r²SCAN gives BaTiSe3 in P63/mmc a cell volume V of 262.8 Å³ and a number of atoms in the cell of 10.
MACE-MPA-0 (machine-learned potential) predicts that Y3ScB8 in P6/mmm has a cell volume V (Z = 1) of 137.4 Å³ and a volume per atom of 11.45 Å³.
GGA-PBEsol predicts that Zn2SSe in C2 has a cell volume V (8 atoms) of 165.9 Å³ and a volume per atom of 20.74 Å³.
GGA-PBE predicts that Co2Pd5Zn2Ga in C2/m has a cell volume V of 284.0 Å³ and a number of atoms in the cell of 20.
MACE-MPA-0 (machine-learned potential) predicts that ScBi2AlO6 in R3 has a cell volume V (hexagonal axes) of 388.0 Å³, a number of atoms in the cell of 30 and a volume per atom of 12.93 Å³.
r²SCAN predicts that Hf3MnFe8 in R3m has a cell volume V (hexagonal axes, 36 atoms) of 504.7 Å³ and a volume per atom of 14.02 Å³.
revTPSS gives silver orthoarsenate in P-43n a cell volume V (Z = 2) of 231.5 Å³.
SevenNet-0+D3(BJ) (machine-learned potential) predicts that dibismuth tritelluride in R-3m has a cell volume V (hexagonal axes) of 502.4 Å³ and a number of atoms in the cell of 15.
GGA-PBEsol gives MnFeCo6 in P4/mmm (remark: doubtful) a cell volume V (Z = 1) of 83.23 Å³.
r²SCAN gives Sc3Sn in P63/mmc a cell volume V (Z = 2) of 182.3 Å³.
r²SCAN predicts that NaC9H7O7 in P-1 has a cell volume V of 479.8 Å³ and a number of formula units Z of 2.
GGA-PBE gives Nb2SiN in P4/mmm a cell volume V of 56.02 Å³ and a number of atoms in the cell of 4.